Calculated properties

Calculations on Pd$_8$Zn$_3$P$_2$ in Cmmm with r2SCAN meta-GGA yield a mean atoms-in-molecules (AIM) basin volume for Pd of 17.0 Å3, a mean atoms-in-molecules (AIM) basin volume for Zn of 11.7 Å3 and a mean atoms-in-molecules (AIM) basin volume for P of 12.8 Å3.
With r²SCAN+rVV10, we obtain for Rb$_3$VS$_3$ in P2$_1$/c a mean atoms-in-molecules (AIM) basin volume for Rb of 28.8 Å3, a mean atoms-in-molecules (AIM) basin volume for V of 11.4 Å3 and a mean atoms-in-molecules (AIM) basin volume for S of 37.6 Å3.
Calculations on BaCdP$_4$O$_{12}$ in P2$_1$/c with r2SCAN meta-GGA yield a mean atoms-in-molecules (AIM) basin volume for Ba of 24.5 Å3, a mean atoms-in-molecules (AIM) basin volume for Cd of 15.1 Å3, a mean atoms-in-molecules (AIM) basin volume for P of 2.9 Å3 and a mean atoms-in-molecules (AIM) basin volume for O of 16.4 Å3.
Calculations on Zr$_5$Co$_4$Pt in P4/mmm with r2SCAN meta-GGA yield a mean atoms-in-molecules (AIM) basin volume for Zr of 14.3 Å3, a mean atoms-in-molecules (AIM) basin volume for Co of 18.7 Å3 and a mean atoms-in-molecules (AIM) basin volume for Pt of 23.7 Å3.
Calculations on LaMgZn$_2$ in Fm$\bar{3}$m with r2SCAN meta-GGA yield a mean atoms-in-molecules (AIM) basin volume for La of 23.5 Å3, a mean atoms-in-molecules (AIM) basin volume for Mg of 8.1 Å3 and a mean atoms-in-molecules (AIM) basin volume for Zn of 28.2 Å3.
Calculations on Ca$_2$Pd$_3$AuAl$_4$ in P$\bar{4}$m2 with r2SCAN meta-GGA yield a mean atoms-in-molecules (AIM) basin volume for Ca of 14.1 Å3, a mean atoms-in-molecules (AIM) basin volume for Pd of 31.6 Å3, a mean atoms-in-molecules (AIM) basin volume for Au of 29.9 Å3 and a mean atoms-in-molecules (AIM) basin volume for Al of 10.0 Å3.
With r²SCAN+rVV10, we obtain for C$_{17}$H$_{11}$ClO$_2$ in P2$_1$ a mean atoms-in-molecules (AIM) basin volume for C of 10.7 Å3, a mean atoms-in-molecules (AIM) basin volume for H of 6.3 Å3, a mean atoms-in-molecules (AIM) basin volume for O of 16.0 Å3 and a mean atoms-in-molecules (AIM) basin volume for Cl of 29.5 Å3.
With r²SCAN+U, we obtain for Tl2CoGeO6 in R3 a mean atoms-in-molecules (AIM) basin volume for Tl of 15.4 Å3, a mean atoms-in-molecules (AIM) basin volume for Co of 9.0 Å3, a mean atoms-in-molecules (AIM) basin volume for Ge of 6.2 Å3 and a mean atoms-in-molecules (AIM) basin volume for O of 11.4 Å3.
With r2SCAN meta-GGA, we obtain for Ba$_2$Pd$_6$GaP in R$\bar{3}$m a mean atoms-in-molecules (AIM) basin volume for Ba of 26.1 Å3, a mean atoms-in-molecules (AIM) basin volume for Pd of 21.3 Å3, a mean atoms-in-molecules (AIM) basin volume for Ga of 15.3 Å3 and a mean atoms-in-molecules (AIM) basin volume for P of 15.7 Å3.
Calculations on Rb3CeAc3O8 in R-3m with r2SCAN meta-GGA yield a mean atoms-in-molecules (AIM) basin volume for Rb of 27.0 Å3, a mean atoms-in-molecules (AIM) basin volume for Ce of 16.5 Å3, a mean atoms-in-molecules (AIM) basin volume for Ac of 23.6 Å3 and a mean atoms-in-molecules (AIM) basin volume for O of 18.4 Å3.
Calculations on Ni$_3$PdGe$_4$ in Pm with r2SCAN meta-GGA yield a mean atoms-in-molecules (AIM) basin volume for Ni of 12.1 Å3, a mean atoms-in-molecules (AIM) basin volume for Pd of 16.5 Å3 and a mean atoms-in-molecules (AIM) basin volume for Ge of 14.9 Å3.
Calculations on TlAgGeSe$_3$ in P2$_1$/m with r²SCAN+rVV10 yield a mean atoms-in-molecules (AIM) basin volume for Tl of 30.3 Å3, a mean atoms-in-molecules (AIM) basin volume for Ag of 19.7 Å3, a mean atoms-in-molecules (AIM) basin volume for Ge of 15.2 Å3 and a mean atoms-in-molecules (AIM) basin volume for Se of 31.2 Å3.
With r2SCAN meta-GGA, we obtain for Zr3Ti2Ga3 in P63/mcm a mean atoms-in-molecules (AIM) basin volume for Zr of 17.9 Å3, a mean atoms-in-molecules (AIM) basin volume for Ti of 12.4 Å3 and a mean atoms-in-molecules (AIM) basin volume for Ga of 23.7 Å3.
Calculations on MnMoN$_2$ in Pbcm with r2SCAN meta-GGA yield a mean atoms-in-molecules (AIM) basin volume for Mn of 9.0 Å3, a mean atoms-in-molecules (AIM) basin volume for Mo of 10.6 Å3 and a mean atoms-in-molecules (AIM) basin volume for N of 10.3 Å3.
Calculations on V$_{12}$W$_3$Mo in P4/mmm with r2SCAN meta-GGA yield a mean atoms-in-molecules (AIM) basin volume for V of 11.9 Å3, a mean atoms-in-molecules (AIM) basin volume for W of 20.4 Å3 and a mean atoms-in-molecules (AIM) basin volume for Mo of 18.7 Å3.
Calculations on Ag5Zn in P4/mmm with r2SCAN meta-GGA yield a mean atoms-in-molecules (AIM) basin volume for Ag of 17.4 Å3 and a mean atoms-in-molecules (AIM) basin volume for Zn of 13.3 Å3.
With r²SCAN+rVV10, we obtain for RbBiMnTe$_3$ in P2$_1$/m a mean atoms-in-molecules (AIM) basin volume for Rb of 29.5 Å3, a mean atoms-in-molecules (AIM) basin volume for Bi of 26.5 Å3, a mean atoms-in-molecules (AIM) basin volume for Mn of 16.1 Å3 and a mean atoms-in-molecules (AIM) basin volume for Te of 47.3 Å3.
Calculations on Ni$_7$Pd$_5$ in C2/m with r2SCAN meta-GGA yield a mean atoms-in-molecules (AIM) basin volume for Ni of 11.1 Å3 and a mean atoms-in-molecules (AIM) basin volume for Pd of 14.9 Å3.
With r2SCAN meta-GGA, we obtain for HfNiIrGa in F$\bar{4}$3m a mean atoms-in-molecules (AIM) basin volume for Hf of 12.1 Å3, a mean atoms-in-molecules (AIM) basin volume for Ni of 13.1 Å3, a mean atoms-in-molecules (AIM) basin volume for Ir of 21.6 Å3 and a mean atoms-in-molecules (AIM) basin volume for Ga of 12.7 Å3.
Calculations on Ti$_4$InC$_2$S in P$\bar{6}$m2 with r2SCAN meta-GGA yield a mean atoms-in-molecules (AIM) basin volume for Ti of 9.4 Å3, a mean atoms-in-molecules (AIM) basin volume for In of 26.2 Å3, a mean atoms-in-molecules (AIM) basin volume for C of 13.7 Å3 and a mean atoms-in-molecules (AIM) basin volume for S of 18.7 Å3.
Calculations on NbPd14Sb in P4/mmm with r2SCAN meta-GGA yield a mean atoms-in-molecules (AIM) basin volume for Nb of 12.6 Å3, a mean atoms-in-molecules (AIM) basin volume for Pd of 15.5 Å3 and a mean atoms-in-molecules (AIM) basin volume for Sb of 16.0 Å3.
With r2SCAN meta-GGA, we obtain for CaNiAg in Imma a mean atoms-in-molecules (AIM) basin volume for Ca of 13.9 Å3, a mean atoms-in-molecules (AIM) basin volume for Ni of 18.5 Å3 and a mean atoms-in-molecules (AIM) basin volume for Ag of 22.5 Å3.
With r2SCAN meta-GGA, we obtain for kappa-phase Hf$_9$Mo$_4$B a mean atoms-in-molecules (AIM) basin volume for Hf of 17.9 Å3, a mean atoms-in-molecules (AIM) basin volume for Mo of 21.9 Å3 and a mean atoms-in-molecules (AIM) basin volume for B of 18.6 Å3.
Calculations on Y2Pt2Ge in C2/c with r2SCAN meta-GGA yield a mean atoms-in-molecules (AIM) basin volume for Y of 15.1 Å3, a mean atoms-in-molecules (AIM) basin volume for Pt of 25.0 Å3 and a mean atoms-in-molecules (AIM) basin volume for Ge of 21.2 Å3.